First-principles data

Ag₂BaSnSe₄ (001) (I222) covered by Nb₃Se₄ (10-10) (P6₃/m) / r2SCAN+rVV10 / closest atomic contact across the interface 2.55 Å / interface dipole -1.12 eV